{"compound": "W₂P₃", "space_group": "C2/m, #12", "system": "neutral Oᵢ, supercell size: 30 atoms, chemical potential limit: W-rich", "method": "PBEsol", "formation energy E_f [eV]": 0.3}
{"compound": "AgSn₅", "space_group": "Fmmm, #69", "system": "neutral Ag(Sn) (site 2 of 3), supercell size: 24 atoms, chemical potential limit: Sn-rich", "method": "PBEsol", "remark": "doubtful", "formation energy E_f [eV]": 0.3}
{"compound": "Mn₂Co₃Al", "space_group": "Cmmm, #65", "system": "neutral V(Mn), Mn-rich regime", "method": "r2SCAN", "remark": "ends as Co on Mn's site beside a vacancy of Co", "formation energy E_f [eV]": 1.9}
{"compound": "YSc2PtGa3Ge2", "space_group": "Amm2", "system": "neutral Ge vacancy, 36-atom cell, from the pure elements", "method": "r2SCAN", "formation energy E_f [eV]": 1.3}
{"compound": "MgSnIn₄Se₈", "space_group": "R3m, #160", "system": "neutral Mg(In) (4-fold site), supercell size: 28 atoms, reference: pure elements", "method": "SevenNet-0 (machine-learned potential)", "formation energy E_f [eV]": -1.2}
{"compound": "double perovskite Rb₂NaInF₆", "system": "neutral Fᵢ, supercell size: 30 atoms, reference: pure elements", "method": "SevenNet-0 (machine-learned potential)", "formation energy E_f [eV]": 0.2}
{"compound": "Au₃Ag", "space_group": "Pmm2, #25", "system": "neutral Au(Ag), supercell size: 32 atoms, chemical potential limit: Ag-rich", "method": "r2SCAN", "formation energy E_f [eV]": 0.2}
{"compound": "Ba₄SrIn₆", "space_group": "P-6m2, #187", "system": "neutral Nᵢ, supercell size: 33 atoms, reference: pure elements", "method": "r2SCAN", "formation energy E_f [eV]": -0.7}
{"compound": "Zr₂NiAsP", "space_group": "P6₃/mmc, #194", "system": "neutral Ni(As), supercell size: 30 atoms, reference: pure elements", "method": "r2SCAN", "formation energy E_f [eV]": 3.0}
{"compound": "CaNi₃", "space_group": "R-3m, #166", "system": "neutral V(Ca), 6c site (0, 0, 0.14), under Ca-rich conditions", "method": "r2SCAN", "formation energy E_f [eV]": 2.1}
{"compound": "LaAu₂", "space_group": "P6/mmm, #191", "system": "neutral V(La), La-rich regime", "method": "r2SCAN", "formation energy E_f [eV]": 3.6}
{"compound": "In₈P₆AsSb", "space_group": "Pm, #6", "system": "neutral Sb(In) (site 3 of 8), supercell size: 32 atoms, reference: pure elements", "method": "BLYP+D3", "remark": "doubtful: it includes the strain energy of another functional's geometry", "formation energy E_f [eV]": 1.6}
{"compound": "Cu₃In₇", "space_group": "Im-3m, #229", "system": "neutral Cu(In) (4-fold site), supercell size: 40 atoms, chemical potential limit: Cu-rich", "method": "PBEsol", "formation energy E_f [eV]": 0.7}
{"compound": "Sr₂Cu₂ZrSe₅", "space_group": "C2/m, #12", "system": "neutral Seᵢ, supercell size: 30 atoms, reference: pure elements", "method": "HSE06", "remark": "doubtful: it includes the strain energy of another functional's geometry", "formation energy E_f [eV]": 1.5}
{"compound": "ZrTiNb₂N₄", "space_group": "P3m1, #156", "system": "neutral V(Ti), supercell size: 32 atoms, reference: pure elements", "method": "PBEsol", "formation energy E_f [eV]": 4.2}
{"compound": "YLu₂TaO₇", "space_group": "Cmcm, #63", "system": "neutral Lu(Y), supercell size: 44 atoms, reference: pure elements", "method": "r2SCAN", "formation energy E_f [eV]": 0.4}
{"compound": "Ca₃RhSn₃", "space_group": "C2/m, #12", "system": "neutral V(Sn), Sn-rich regime", "method": "r2SCAN", "formation energy E_f [eV]": 1.7}
{"compound": "LuScHfO₅", "space_group": "Cmc2₁, #36", "system": "neutral Hf(Sc), supercell size: 32 atoms, reference: pure elements", "method": "LDA", "remark": "doubtful: it includes the strain energy of another functional's geometry", "formation energy E_f [eV]": 1.9}
{"compound": "ScInO₃", "space_group": "R3, #146", "system": "neutral V(In) (site 2 of 2), supercell size: 40 atoms, reference: pure elements", "method": "PBEsol", "formation energy E_f [eV]": 7.8}
{"compound": "CaNbPd₆", "space_group": "P4/mmm, #123", "system": "neutral V(Pd) (next to 4 Nb and 8 Pd), supercell size: 32 atoms, reference: pure elements", "method": "PBEsol", "formation energy E_f [eV]": 2.1}
{"compound": "Ta3NbP4", "space_group": "Imm2", "system": "neutral P vacancy (next to 2 Nb and 4 Ta), 32-atom cell, from the pure elements", "method": "MACE-MPA-0 (machine-learned potential)", "formation energy E_f [eV]": 3.3}
{"compound": "ScIn2N3", "space_group": "Immm", "system": "neutral In vacancy, 30-atom cell, from the pure elements", "method": "PBEsol", "remark": "doubtful", "formation energy E_f [eV]": 4.5}
{"compound": "ScNb2Rh9", "space_group": "P4/mmm", "system": "neutral Nb-on-Sc antisite, 48-atom cell, from the pure elements", "method": "HSE06", "remark": "doubtful: it includes the strain energy of another functional's geometry", "formation energy E_f [eV]": 0.1}
{"compound": "La₂WO₆", "space_group": "P2₁/c, #14", "system": "neutral Hᵢ, supercell size: 36 atoms, reference: pure elements", "method": "r2SCAN", "formation energy E_f [eV]": 0.6}